First-principles data

Calculations on Zn₂MgF₆ in P3̄1m, trigonal (T = 600 K) with r2SCAN meta-GGA yield a lattice thermal conductivity along the a axis within a single 100 nm grain of 2.7 W/m·K, a single-grain lattice thermal conductivity κl (b axis, 100 nm grain) of 2.7 W/m·K and a lattice contribution to the thermal conductivity along c within one grain of size 100 nm of 2.6 W/m·K.
With r2SCAN meta-GGA, we obtain for MgCa₄Si₂N₆ in Fddd, orthorhombic (T = 300 K) a lattice thermal conductivity along the a axis within a single 100 nm grain of 4.8 W/m·K, a single-grain lattice thermal conductivity κl (b axis, 100 nm grain) of 2.5 W/m·K and a lattice contribution to the thermal conductivity along c within one grain of size 100 nm of 2.3 W/m·K.
With r2SCAN meta-GGA, we obtain for WZrBaO₆ in P3̄1c, trigonal (T = 300 K) a lattice thermal conductivity along the a axis within a single 100 nm grain of 2.3 W/m·K, a single-grain lattice thermal conductivity κl (b axis, 100 nm grain) of 2.3 W/m·K and a lattice contribution to the thermal conductivity along c within one grain of size 100 nm of 1.2 W/m·K.
With r2SCAN meta-GGA, we obtain for Pr₃AsS₅Cl₂ in Cc, monoclinic (T = 600 K) a lattice thermal conductivity along the a axis within a single 100 nm grain of 0.52 W/m·K, a single-grain lattice thermal conductivity κl (b axis, 100 nm grain) of 0.55 W/m·K and a lattice contribution to the thermal conductivity along c within one grain of size 100 nm of 0.66 W/m·K.
With r2SCAN+U, we obtain for RbMoS₂O₈ in P3̄, trigonal (T = 300 K) a lattice contribution to the thermal conductivity along c within one grain of size 100 nm of 0.52 W/m·K.
Calculations on IrRuLaBa₃O₉ in P6₃mc, hexagonal (T = 300 K) with r2SCAN meta-GGA yield a lattice thermal conductivity along the a axis within a single 100 nm grain of 1.0 W/m·K, a single-grain lattice thermal conductivity κl (b axis, 100 nm grain) of 1.0 W/m·K and a lattice contribution to the thermal conductivity along c within one grain of size 100 nm of 0.80 W/m·K.
With r2SCAN+rVV10, we obtain for ordered AgIn₀.₅Ga₀.₅TeSe in C2, monoclinic (T = 300 K) a lattice thermal conductivity along the a axis within a single 100 nm grain of 0.55 W/m·K, a single-grain lattice thermal conductivity κl (b axis, 100 nm grain) of 0.44 W/m·K and a lattice contribution to the thermal conductivity along c within one grain of size 100 nm of 0.51 W/m·K.
Calculations on Ag₆GeO₈S in I4₁/amd, tetragonal (T = 300 K) with r2SCAN meta-GGA yield a lattice thermal conductivity along the a axis within a single 100 nm grain of 0.92 W/m·K, a single-grain lattice thermal conductivity κl (b axis, 100 nm grain) of 0.92 W/m·K and a lattice contribution to the thermal conductivity along c within one grain of size 100 nm of 1.0 W/m·K.
Calculations on Ca₂Si₉B₃₆C in Cm, monoclinic (T = 300 K) with r2SCAN meta-GGA (remark: metallic, and in good metals electrons carry most of the heat; the lattice part leaves out scattering by electrons, so may be too high) yield a lattice thermal conductivity along the a axis within a single 100 nm grain of 9.3 W/m·K, a single-grain lattice thermal conductivity κl (b axis, 100 nm grain) of 8.2 W/m·K and a lattice contribution to the thermal conductivity along c within one grain of size 100 nm of 10 W/m·K.
With r2SCAN+rVV10, we obtain for KAs₄O₆I in P6/mmm, hexagonal (T = 300 K) a lattice thermal conductivity along the a axis within a single 100 nm grain of 5.0 W/m·K, a single-grain lattice thermal conductivity κl (b axis, 100 nm grain) of 5.0 W/m·K and a lattice contribution to the thermal conductivity along c within one grain of size 100 nm of 0.46 W/m·K.
With r2SCAN meta-GGA, we obtain for Sc₂BaS₄ in Pnma, orthorhombic (T = 600 K) a lattice thermal conductivity along the a axis within a single 100 nm grain of 1.1 W/m·K, a single-grain lattice thermal conductivity κl (b axis, 100 nm grain) of 2.3 W/m·K and a lattice contribution to the thermal conductivity along c within one grain of size 100 nm of 1.0 W/m·K.
With r2SCAN meta-GGA, we obtain for BeSnAsP in I212121 (at 300 K) a lattice thermal conductivity along the a axis within a single 100 nm grain of 7.4 W/m·K, a single-grain lattice thermal conductivity κl (b axis, 100 nm grain) of 8.1 W/m·K and a lattice contribution to the thermal conductivity along c within one grain of size 100 nm of 6.2 W/m·K.
With r2SCAN+rVV10, we obtain for La2OTe2 in Ibam (at 600 K) a lattice thermal conductivity along the a axis within a single 100 nm grain of 0.82 W/m·K, a single-grain lattice thermal conductivity κl (b axis, 100 nm grain) of 0.76 W/m·K and a lattice contribution to the thermal conductivity along c within one grain of size 100 nm of 1.5 W/m·K.
Calculations on TcO3F in P21/c (at 300 K) with r2SCAN+rVV10 yield a lattice thermal conductivity along the a axis within a single 100 nm grain of 0.91 W/m·K and a lattice contribution to the thermal conductivity along c within one grain of size 100 nm of 1.7 W/m·K.
Calculations on Li10Zn4O9 in P42/nmc (at 300 K) with r2SCAN meta-GGA yield a lattice thermal conductivity along the a axis within a single 100 nm grain of 3.3 W/m·K, a single-grain lattice thermal conductivity κl (b axis, 100 nm grain) of 3.3 W/m·K and a lattice contribution to the thermal conductivity along c within one grain of size 100 nm of 4.8 W/m·K.
Calculations on Y2SiO4(CO3) in P-1 (at 600 K) with r2SCAN meta-GGA yield a lattice thermal conductivity along the a axis within a single 100 nm grain of 2.4 W/m·K, a single-grain lattice thermal conductivity κl (b axis, 100 nm grain) of 2.1 W/m·K and a lattice contribution to the thermal conductivity along c within one grain of size 100 nm of 1.9 W/m·K.